Computed values

At the r²SCAN+rVV10 level, monoclinic V2MoTe6 [C2/m, No. 12] shows an E above hull of 117 meV per atom, a cohesive energy of 3.78 eV per atom, a density of states at the Fermi energy of 0.34 per eV per atom, a γ_band of 7.29 mJ/(mol K²), a ρ of 6.92 g/cm^3 and a ΔEf with SOC of -0.346 eV per atom.
At the r2SCAN meta-GGA level, monoclinic CePd2Sn2 [P21/m, No. 11] shows an E above hull of 0.0 meV per atom, a cohesive energy of 4.54 eV per atom, a density of states at the Fermi energy of 0.57 per eV per atom, a γ_band of 6.75 mJ/(mol K²), a ρ of 8.72 g/cm^3 and a ΔEf with SOC of -0.797 eV per atom.
At the r²SCAN+rVV10, harmonic, at constant volume level, orthorhombic Zn3BeTe4 [Pmn21, No. 31] shows a r2SCAN harmonic phonon heat capacity at 298 K of 185.6 J/(mol K).
According to r²SCAN+rVV10, trigonal Ca2Bi2Se5 [P-3m1, No. 164] has a phonon entropy Sph(50 K) of 54.9 J/(mol K), a phonon entropy Sph(100 K) of 146.7 J/(mol K), a phonon entropy Sph(200 K) of 279.9 J/(mol K), a phonon entropy Sph(298 K) of 364.5 J/(mol K), a phonon entropy Sph(600 K) of 518.4 J/(mol K) and a phonon entropy Sph(1000 K) of 632.7 J/(mol K).